Simulation summary

crystal & symmetry & theory & optical birefringence at λ = 589 nm (provided ħω is below the direct bandgap) & real part of the refractive index at 589 nm (provided the direct gap exceeds the photon energy) \\
\hline
Ba3Ti3O6(BO3)2 & P-62m & r2SCAN+rVV10 with independent particles and HSE06's gap, at 589 nm & 0.154 & 2.11 \\